Crystal & Space group & Method & Result \\
\hline
InAu$_{7}$Sr$_{2}$ & P-4m2 & r²SCAN & unit cell volume (Z = 1) 230.5 Å³ \\
Al$_{5}$YN$_{6}$ & C2/m & GGA-PBE & unit cell volume 231.0 Å³; number of formula units Z 2 \\
CuCdMgO$_{3}$ & Cm & GGA-PBEsol & unit cell volume 309.9 Å³; number of formula units Z 4 \\
anatase titania & - & GGA-PBEsol & unit cell volume 136.0 Å³; number of formula units Z 4; volume per atom 11.33 Å³ \\